Computed values

When Zr2FeZn (P4/mmm) is calculated with LAK (remark: doubtful: it includes the strain energy of another functional's geometry), the E_form is -0.09 eV atom⁻¹.
When ZrNiGe4 (P4/mmm) is calculated with r2SCAN meta-GGA, the mean atomic volume is 17.7 Å³ per atom.
When a substitutional Al impurity at the Mg site (Al_Mg) in low-pressure Mg3BN3 (2b lattice site, (x, y, z) = (0, 0, 0.25), growth limit where this defect forms most easily) is calculated with r2SCAN with HSE06 band edges, the E_form (EF at midgap) is -0.54 eV.
When C2H8I2N4S2 (C2/c) is calculated with r2SCAN+rVV10, the rigidity modulus is 7.5 GPa, the elastic modulus is 19.3 GPa, the Poisson's ratio is 0.28, the density ρ is 2.69 g/cm3, the bulk modulus under hydrostatic loading is 13.5 GPa and the universal elastic anisotropy (AU) is 1.5.
We ran RPBE on Ti2ZnN (Cmcm) (compare: mixture) and found that its volume calculated with the RPBE functional is 13.13 Å³ per atom and its formation energy computed using the RPBE functional is -0.956 eV atom⁻¹.
We ran HSE06 hybrid DFT on GaSbSe (Pm) and found that its calculated smallest direct gap is 1.37 eV.
When galena (PbS) is calculated with r2SCAN meta-GGA, the incompressibility is 58 GPa. Measurements on PbS (Fm-3m) find a bulk modulus of 62 GPa (298 K, adiabatic).
We ran r2SCAN meta-GGA on Ba3CaO4 (Amm2) and found that its mean net atomic charge of Ba from Bader analysis is 1.48 e, its mean net atomic charge of Ca from Bader analysis is 1.52 e and its mean net atomic charge of O from Bader analysis is -1.49 e.
When ScTiCo2 (P4/mmm) is calculated with r2SCAN meta-GGA (remark: doubtful), the DOS near EF (about ±0.4 eV) is 0.397 states/eV per atom, the near-EF spin polarization is 58.07 % and the maximum local spin moment is 1.247 μ_B.
When InNbO4 (C2/m) is calculated with r2SCAN meta-GGA, the elastic tensor component C11 is 234 GPa, the elastic tensor component C12 is 140 GPa, the elastic tensor component C13 is 112 GPa, the elastic tensor component C22 is 292 GPa, the elastic tensor component C23 is 90.2 GPa and the elastic tensor component C33 is 283 GPa.
When Mg3Ag2Ga9 (Immm) is calculated with r2SCAN meta-GGA, the rigidity modulus is 15.1 GPa, the elastic modulus is 42.1 GPa, the Poisson's ratio is 0.40, the density ρ is 6.02 g/cm3, the bulk modulus under hydrostatic loading is 65.8 GPa and the universal elastic anisotropy (AU) is 1.9.
We ran DFT (PBEsol) on Cd5S3SeTe (Imm2) and found that its electron band mass is 0.07 m0.